First-principles data

## L12 AuCu3, indium atom occupying a copper lattice site, on 1 of 24 sublattice sites
DFT-PBEsol results
substitutional energy: 0.12 eV

## BeGaAlSe4 (I-4), In substituting for Al, 1 in 8
hybrid DFT (HSE06) results
substitutional energy: 0.94 eV

## Ni3Sn (P63/mmc), Ga substituting for Sn, 1 in 6
hybrid DFT (HSE06) results
remark: doubtful: it includes the strain energy of another functional's geometry
substitutional energy: -0.21 eV

## Y6PtIn2 (P-62m), Hf substituting for Y (14-fold site), 1 in 18
r²SCAN+SOC results
remark: doubtful: it includes the strain energy of another functional's geometry
substitutional energy: 0.43 eV

## Fe3Al2Si (iron aluminum silicide) (P-3m1), zinc atom occupying a silicon lattice site, on 1 of 9 sublattice sites
MACE-MPA-0 (machine-learned potential) results
substitutional energy: 1.86 eV

## TaNiAgAl intermetallic (F-43m), gold atom occupying a nickel lattice site, on 1 of 8 sublattice sites
DFT-PBEsol results
substitutional energy: 0.52 eV

## L10 AuCu, lead atom occupying a gold lattice site, on 1 of 16 sublattice sites
hybrid DFT (HSE06) results
remark: doubtful: it includes the strain energy of another functional's geometry
substitutional energy: 0.83 eV

## NbS2Br2, tellurium atom occupying a bromine lattice site in a sheet, on 1 of 12 sublattice sites
WC results
remark: doubtful: it includes the strain energy of another functional's geometry
substitutional energy: 2.08 eV